| crystal | symmetry | system | functional | remark | result | observed |
|---|---|---|---|---|---|---|
| Bi6ZrO8(PO4)2 | C2, #5 | - | r2SCAN | - | calculated least direct gap with spin-orbit coupling 3.06 eV | - |
| cesium cadmium zinc arsenide (CsCdZn3As3) | Pmm2, #25 | - | mBJ | - | onset of strong absorption (10 per μm) 2.303 eV; reflectance at 589 nm 34.35 %; refractive index at 589 nm 3.809; extinction coefficient at 589 nm 0.283; refractive index at 193 nm 0.931; extinction coefficient at 193 nm 2.058 | - |
| manganese nickel gallium carbide (Mn2NiGaC) | P4/mmm, #123 | - | r2SCAN | - | states at the Fermi level 0.42 per eV per atom | - |
| quaternary Heusler TiFeCoAl | - | - | r2SCAN+rVV10 | - | calculated band gap 0.4 eV | - |
| HfZr2SiC4 | P3m1, #156 | (11-20) biaxial strain, ε = -0.75% | r2SCAN | - | lowest optical phonon at the zone centre (negative if imaginary) 51.21 cm⁻¹ | - |
| Ba7In2Se6F8(001) surface | C2/m, #12 | terminated by half a layer of BaF2, with Ba beneath | r2SCAN | - | outer atoms move out from slab middle (F) 0.02 Å; outer atoms move out from slab middle (Ba) -0.62 Å | - |
| Y2OS2 | P21/c | O on S's site, site 4e at 0.18 0.63 0.58 | r2SCAN with HSE06 band edges | - | zero phonon line (electron capture at charge +1) 3.27 eV; relaxation energy (electron capture at charge +1) 0.69 eV; mean phonon energy (electron capture at charge +1) 31 meV; lower bound on the Huang Rhys factor (electron capture at charge +1) 22.4; classical barrier to nonradiative capture (electron capture at charge +1) 2.41 eV; emission peak if radiative (electron capture at charge +1) 2.58 eV | - |
| glaserite-type Rb3NaRu2O8 | - | - | r2SCAN | - | density 4.03 g/cm³; energy above competing phases 2 meV/atom; cohesive energy 4.22 eV/atom | - |
| barium nickel silicide (BaNi3Si) | P4/nmm, #129 | - | PBEsol | - | energy of formation -0.2 eV/atom | - |
| AlGeAsO6(100) surface | P42nm, #102 | - | r2SCAN+rVV10 | - | surface semilocal ionisation energy 8.63 eV; surface semilocal electron affinity 5.89 eV | - |
| copper vanadium sulfide (CuV2S6) | C2/m, #12 | - | r2SCAN+D3(BJ) | doubtful | density of states within about 0.2 eV of the Fermi level 0.428 states/eV per atom | - |
| Sc2Mn2Sn2C | C2/m | - | r2SCAN | - | log moment slope with log volume 1.01; hydrostatic bulk modulus 76.7 GPa | - |
| Fm-3m MgO(100) on F-43m GaSb(100), fit 2 | - | - | r2SCAN+rVV10 | - | work of separation 0.663 J/m²; shortest distance across 2.01 Å; interface dipole -1.73 eV | - |
| KHg(CN)2I | Cmcm, #63 | - | r2SCAN+rVV10 and r2SCAN | - | electron Frohlich coupling 6.37; hole Frohlich coupling 6.27; mean longitudinal polar phonon 14 meV | - |
| La6Fe11Al3 intermetallic | I4cm, #108 | - | r2SCAN | - | density 6.24 g/cm³; energy above competing phases 38 meV/atom; cohesive energy 4.39 eV/atom; states at Fermi level 0.81 per eV per atom | - |
| MgCdTeSe | R3m, #160 | Mg vacancy | r2SCAN+rVV10 with HSE06 band edges | further charges may be stable | unpaired electrons (charge -1) 1; unpaired electrons (charge -2) 0.00 | - |
| Y4Mg3Co2 intermetallic | P2/m, #10 | - | r2SCAN | - | elastic constant (C11) 67.4 GPa; elastic constant (C12) 36.1 GPa; elastic constant (C13) 36.7 GPa; elastic constant (C22) 74.2 GPa; elastic constant (C23) 37.1 GPa; elastic constant (C33) 63.1 GPa | - |
| Ti3TaNi2 intermetallic | Fmm2, #42 | - | PBEsol | - | longitudinal speed of sound in a polycrystal 5.124 km/s; transverse speed of sound in a polycrystal 2.099 km/s; elastic Debye temperature 290.0 K | - |
| InVF3 | C2/m | - | r2SCAN+U+rVV10 | - | quadrupole coupling size (V) 2.97 MHz; highest NQR line (V) 0.636 MHz | - |
| Ca4Mg3 intermetallic | R-3, #148 | neutral antisite Ca on the Mg sublattice, supercell of 28 atoms, under calcium-rich conditions | SCAN+rVV10 | doubtful: it includes the strain energy of another functional's geometry | defect formation energy 0.2 eV | - |
| zinc blende BeSe | - | -3% biaxial strain parallel to (111), zero out-of-plane strain | DD-PBE0 | - | calculated smallest direct gap 5.500 eV | unstrained BeSe (zincblende, F-43m): smallest direct gap 5.5 eV (direct gap at zone centre) |
| CaTi2Sb2O | P4/mmm, #123 | - | r2SCAN | - | field gradient Vzz (Ca) 0.38 ×10²¹ V/m²; field gradient's asymmetry (Ca) 0.24; quadrupole coupling size (Ca) 0.378 MHz; highest NQR line (Ca) 0.081 MHz; field gradient Vzz (Ti) 7.67 ×10²¹ V/m²; field gradient's asymmetry (Ti) 0.17 | - |
| cesium lanthanum uranium telluride (Cs3La3UTe8) | R-3m, #166 | - | r2SCAN+rVV10 | - | magnetisation 0.035 T | - |
| V6PdAs | Pm-3 | - | r2SCAN | - | states at the Fermi level 0.92 per eV per atom | - |